{"compound": "β-AlNaO2", "method": "r2SCAN", "Al quadrupolar coupling constant CQ (absolute value) [MHz]": 0.744, "maximum aluminum nuclear quadrupole resonance (NQR) frequency [MHz]": 0.202}
{"compound": "AlGa4Zn2", "space_group": "R-3m, #166", "method": "r2SCAN", "Al quadrupolar coupling constant CQ (absolute value) [MHz]": 2.69, "maximum aluminum nuclear quadrupole resonance (NQR) frequency [MHz]": 0.806}
{"compound": "AlCu2Sr2", "space_group": "C2/c, #15", "method": "r2SCAN", "Cu quadrupolar coupling constant CQ (absolute value) [MHz]": 24.8, "maximum copper nuclear quadrupole resonance (NQR) frequency [MHz]": 12.5, "EFG Vzz (Al) [×10²¹ V/m²]": -1.16, "EFG asymmetry parameter η at the Al site": 0.44, "Al quadrupolar coupling constant CQ (absolute value) [MHz]": 4.10, "maximum aluminum nuclear quadrupole resonance (NQR) frequency [MHz]": 1.19}
{"compound": "InCuPbCl6", "space_group": "P-31c, #163", "method": "r²SCAN+rVV10", "Cl quadrupolar coupling constant CQ (absolute value) [MHz]": 20.5, "maximum chlorine nuclear quadrupole resonance (NQR) frequency [MHz]": 11.6}
{"compound": "BiGa3Pt4Sr2", "space_group": "P-4m2, #115", "method": "r2SCAN", "Bi quadrupolar coupling constant CQ (absolute value) [MHz]": 291, "maximum bismuth nuclear quadrupole resonance (NQR) frequency [MHz]": 48.5}
{"compound": "tetragonal spinel Mn2CuO4", "method": "r²SCAN+U", "Mn quadrupolar coupling constant CQ (absolute value) [MHz]": 12.4, "maximum manganese nuclear quadrupole resonance (NQR) frequency [MHz]": 3.31, "EFG Vzz (O) [×10²¹ V/m²]": 1.55, "EFG asymmetry parameter η at the O site": 0.83, "O quadrupolar coupling constant CQ (absolute value) [MHz]": 0.962, "maximum oxygen nuclear quadrupole resonance (NQR) frequency [MHz]": 0.262}
{"compound": "NbCs3F8", "space_group": "P6_3mc, #186", "method": "r2SCAN", "Nb quadrupolar coupling constant CQ (absolute value) [MHz]": 38.2, "maximum niobium nuclear quadrupole resonance (NQR) frequency [MHz]": 6.36}
{"compound": "Ni10MgSc", "space_group": "Pmmm, #47", "method": "r2SCAN", "Mg quadrupolar coupling constant CQ (absolute value) [MHz]": 8.19, "maximum magnesium nuclear quadrupole resonance (NQR) frequency [MHz]": 2.46}